When Na6(PO4)2·H2O in C2/c is calculated with DFT-r2SCAN, the strongest infrared line is 3227 cm-1, the strongest infrared line's intensity is 2855 km/mol, the total infrared intensity is 10627 km/mol and the highest polar longitudinal frequency is 3272 cm-1.
We ran r²SCAN+rVV10 and r²SCAN on Sb4Se3S3 in Pmc21 and found that its strongest infrared line is 85 cm-1, its strongest infrared line's intensity is 1937 km/mol, its total infrared intensity is 7415 km/mol and its highest polar longitudinal frequency is 312 cm-1.
We ran DFT-r2SCAN on barium gallium oxide (BaGa4O7) in Pmn21 and found that its strongest infrared line is 718 cm-1, its strongest infrared line's intensity is 820 km/mol, its total infrared intensity is 6415 km/mol and its highest polar longitudinal frequency is 797 cm-1.
We ran r²SCAN+rVV10 and HSE06 on C4H8Cl2CoO2 in C2/c and found that its strongest infrared line is 862 cm-1, its strongest infrared line's intensity is 217 km/mol, its total infrared intensity is 1577 km/mol and its highest polar longitudinal frequency is 3128 cm-1.
When NaCrGe2O6 in C2/c is calculated with r²SCAN+U and HSE06, the strongest infrared line is 720 cm-1, the strongest infrared line's intensity is 1203 km/mol, the total infrared intensity is 6530 km/mol and the highest polar longitudinal frequency is 954 cm-1.
When barium yttrium bismuth oxide (Ba2YBiO6) in C2/m is calculated with DFT-r2SCAN, the strongest infrared line is 546 cm-1, the strongest infrared line's intensity is 1152 km/mol, the total infrared intensity is 8432 km/mol and the highest polar longitudinal frequency is 654 cm-1.
When In3AsS3 in Cm is calculated with r²SCAN+rVV10 and r²SCAN, the strongest infrared line is 287 cm-1, the strongest infrared line's intensity is 350 km/mol, the total infrared intensity is 2099 km/mol and the highest polar longitudinal frequency is 367 cm-1.
We ran r²SCAN and HSE06 on barium indium iridium oxide (Ba4InIrO8) in Cmmm and found that its strongest infrared line is 575 cm-1, its strongest infrared line's intensity is 1697 km/mol, its total infrared intensity is 11686 km/mol and its highest polar longitudinal frequency is 671 cm-1.
We ran DFT-r2SCAN on Ba2Y(BO3)2Cl in P21/m and found that its strongest infrared line is 1183 cm-1, its strongest infrared line's intensity is 1940 km/mol, its total infrared intensity is 8826 km/mol and its highest polar longitudinal frequency is 1401 cm-1.
When post-aragonite SrCO3 in Pmmn is calculated with DFT-r2SCAN, the strongest infrared line is 1409 cm-1, the strongest infrared line's intensity is 1448 km/mol, the total infrared intensity is 3381 km/mol and the highest polar longitudinal frequency is 1557 cm-1.
We ran DFT-r2SCAN on Bi2GeO5 in Pnma and found that its strongest infrared line is 155 cm-1, its strongest infrared line's intensity is 2945 km/mol, its total infrared intensity is 7342 km/mol and its highest polar longitudinal frequency is 807 cm-1.
When normal spinel Mg2TiO4 in Fd-3m is calculated with DFT-r2SCAN, the strongest infrared line is 389 cm-1, the strongest infrared line's intensity is 2907 km/mol, the total infrared intensity is 5716 km/mol and the highest polar longitudinal frequency is 833 cm-1.
We ran r²SCAN and HSE06 on barium copper fluoride (Ba2CuF6) in I4/mmm and found that its strongest infrared line is 204 cm-1, its strongest infrared line's intensity is 822 km/mol, its total infrared intensity is 1982 km/mol and its highest polar longitudinal frequency is 581 cm-1.
When magnesium nickel aluminum oxide (MgNiAl4O8) in R3m is calculated with r²SCAN+U and HSE06, the strongest infrared line is 484 cm-1, the strongest infrared line's intensity is 2482 km/mol, the total infrared intensity is 9785 km/mol and the highest polar longitudinal frequency is 847 cm-1.
We ran r²SCAN+U and HSE06 on yttrium tungsten oxide (Y3WO7) in C2221 and found that its strongest infrared line is 280 cm-1, its strongest infrared line's intensity is 2224 km/mol, its total infrared intensity is 12147 km/mol and its highest polar longitudinal frequency is 836 cm-1.
When KNaFeSi4O10 in P-1 is calculated with r²SCAN+U and HSE06, the strongest infrared line is 1016 cm-1, the strongest infrared line's intensity is 1816 km/mol, the total infrared intensity is 10870 km/mol and the highest polar longitudinal frequency is 1183 cm-1.